DFT results

Calculations on the plutonium americium oxide PuAm6O12 (space group #148) with r²SCAN yield an abs(m_spin) on Pu (SOC) of 3.06 Bohr magnetons, an abs(m_spin) on Am (SOC) of 5.00 Bohr magnetons and a total spin magnetization with SOC of 36.85 μB per formula unit.